Ti2DyKO6 (Pmc21) was studied in DFT-r2SCAN, where its cell volume equals 231.0 Å³, its number of formula units Z equals 2 and its volume per atom equals 11.55 Å³. Within DFT-r2SCAN, SnS2 (Fd-3m) is found to have a cell volume (Z = 16) of 1137 Å³. LiNa3Cl4 (Pm-3m) was studied in PET-MAD-S 1.6+D3(BJ) (machine-learned potential), where its cell volume equals 162.3 Å³ and its number of formula units Z equals 1. BaSrHf3S8 (Cm) was studied in DFT-PBEsol, where its cell volume equals 664.9 Å³, its number of atoms in the cell equals 26 and its volume per atom equals 25.57 Å³. Within DFT-r2SCAN, Nd7Pt3 (P63mc) is found to have a cell volume (Z = 2) of 579.4 Å³ and a volume per atom of 28.97 Å³. Within r2SCAN+rVV10, MoTe2 (P-6m2) is found to have a cell volume (Z = 1) of 85.08 Å³. GeSe2 (I-42d) was studied in CAM-B3LYP, where its cell volume equals 353.7 Å³ and its number of atoms in the cell equals 12. Within DFT-r2SCAN, Ga3ZnBa3 (C2/m) is found to have a cell volume of 889.3 Å³, a number of formula units Z of 4 and a volume per atom of 31.76 Å³.